Calculated properties

Calculations on tetragonal AgSr5 (P4/mmm) with r2SCAN meta-GGA yield a unit cell volume of 279.1 Å³ and a number of atoms in the cell of 6.

With r²SCAN+rVV10, we obtain for trigonal NbFeTe2 (P3m1) a unit cell volume of 98.04 Å³, a number of atoms in the cell of 4 and a volume per atom of 24.51 Å³.

Calculations on orthorhombic IrRu7 (Fmm2) with GFN1-xTB (tight binding) yield a unit cell volume (Z = 4) of 453.5 Å³.

Calculations on monoclinic Bi3KO4I2 (Cm) with HSE06 hybrid DFT yield a unit cell volume (20 atoms) of 458.4 Å³ and a volume per atom of 22.92 Å³.

Calculations on tetragonal MnNaO2 (I4_1/amd) with r²SCAN+U yield a unit cell volume (32 atoms) of 340.2 Å³ and a volume per atom of 10.63 Å³.

With DFT (PBEsol), we obtain for cubic CuTeSe (P2_13) a unit cell volume of 247.7 Å³ and a number of formula units Z of 4.

With DFT (PBEsol), we obtain for tetragonal Cu2Au3V (P4/mmm) (remark: not the ground state; doubtful) a unit cell volume of 86.62 Å³ and a number of formula units Z of 1.

Calculations on hexagonal Sn3Zr5 (P6_3/mcm) with r²SCAN+rVV10 yield a unit cell volume (Z = 2) of 361.0 Å³ and a volume per atom of 22.56 Å³.

Calculations on L21 SnCuRh2 with revPBE yield a unit cell volume (16 atoms) of 244.0 Å³ and a volume per atom of 15.25 Å³.

With SCAN, we obtain for C14 Al2Zr a unit cell volume (12 atoms) of 210.7 Å³.

Calculations on hexagonal Mo5Zr7C12 (P-62m) with r2SCAN meta-GGA yield a unit cell volume of 280.6 Å³, a number of atoms in the cell of 24 and a volume per atom of 11.69 Å³.

Calculations on rhombohedral Al4GaP4As (R3m) with r2SCAN meta-GGA yield a unit cell volume (hexagonal axes) of 628.4 Å³ and a number of formula units Z of 3.

With rigid-ion Morse (force field), we obtain for monoclinic SnGe3O8 (C2/m) a unit cell volume of 240.0 Å³ and a number of formula units Z of 2.

With PBEsol+D3(BJ)-ATM, we obtain for hexagonal GaZnU (P6_3/mmc) a unit cell volume of 101.9 Å³ and a number of formula units Z of 2.

With r2SCAN meta-GGA, we obtain for orthorhombic BiY2Ba2RaLi3O9 (C222_1) a unit cell volume (Z = 4) of 1095 Å³.

Calculations on monoclinic In3SbS6 (P2_1/m) with r²SCAN+rVV10 yield a unit cell volume (20 atoms) of 459.4 Å³ and a volume per atom of 22.97 Å³.